Calculated properties

Formula & Symmetry & Functional & Result \\
\hline
CsRb2VTe4 & Pnma & r2SCAN+rVV10 & cell volume 1310 Å³; number of atoms in the cell 32 \\
hexagonal Pd2Ge & - & LDA & cell volume (9 atoms) 129.5 Å³ \\
MgCdHg3O5 & Cm & r²SCAN & volume of the unit cell (20 atoms) 267.9 Å³ \\
Zn4B6O13 & I-43m & r²SCAN & cell volume (46 atoms) 416.3 Å³; volume per atom 9.050 Å³ \\
Ga3P2As & Imm2 & PET-OMAD-S (machine-learned potential) & volume of the unit cell (12 atoms) 251.1 Å³ \\
NaCl-type SrS & - & r²SCAN & volume of the conventional unit cell (8 atoms) 221.3 Å³; volume per atom 27.66 Å³ \\
MgInGa4O8 & F-43m & MACE-MPA-0 (machine-learned potential) & unit-cell volume (56 atoms) 641.3 Å³ \\
NaCuF3 & Pbam & r²SCAN & volume of the unit cell (Z = 2) 120.1 Å³ \\
Tb2O2Se & I4/mmm & PBEsol & cell volume (Z = 2) 171.9 Å³ \\
Y2ZnGeO6 & R-3 & LDA & conventional cell volume (hexagonal axes, Z = 3) 323.5 Å³ \\
Hf3HF11 & P1 & r²SCAN & unit cell volume 358.2 Å³; number of formula units Z 2; volume per atom 11.94 Å³ \\
Fe13Ti7O30 & P1 & r2SCAN+U & unit-cell volume (Z = 1) 522.5 Å³; volume per atom 10.45 Å³ \\
Cd8S5Se3 & P3m1 & PBEsol & conventional cell volume 415.1 Å³; number of formula units Z 1 \\
Hf2RuPb & P4/nmm & r²SCAN & unit cell volume (Z = 2) 172.6 Å³; volume per atom 21.57 Å³ \\
Fe5RuIr6 & Immm & r²SCAN & unit cell volume (24 atoms) 322.1 Å³ \\
MgRhCuAu & F-43m & r²SCAN & unit cell volume (Z = 4) 231.7 Å³; volume per atom 14.48 Å³ \\